Q: What does r²SCAN give for B2 CdEu?
A: The states at the Fermi level is 0.72 per eV per atom.

Task: estimate the r²SCAN result for Be12Au (space group I4/mmm).
Answer: states at the Fermi level 0.23 per eV per atom

Q: What does r²SCAN give for MgRuCuZn (space group Pmmm)?
A: The states at the Fermi level is 0.40 per eV per atom.

Task: estimate the r²SCAN result for ZrIn2Al (space group P4/mmm).
Answer: states at the Fermi level 0.47 per eV per atom

Q: What does r²SCAN give for AlAg5Sc6 (space group Cmmm)?
A: The states at the Fermi level is 0.69 per eV per atom.

Q: What does r²SCAN give for In2Au5Ba (space group Immm)?
A: The states at the Fermi level is 0.35 per eV per atom.

Q: What does r²SCAN give for Sn2In3Ca (space group Cmmm)?
A: The states at the Fermi level is 0.54 per eV per atom.

Q: What does r²SCAN give for Zn8Cu3Pt2 (space group C2/m)?
A: The states at the Fermi level is 0.29 per eV per atom.